Computed values

According to r2SCAN+rVV10, the (221) surface plane of AgGa3 (Pm-3m) has a work function Φ of 4.40 eV. According to DD-RSH-CAM, Ag_In in ZnInGaO4 (R3m) has an emission bandwidth at 300 K for hole capture by a center of charge -1 of 0.56 eV.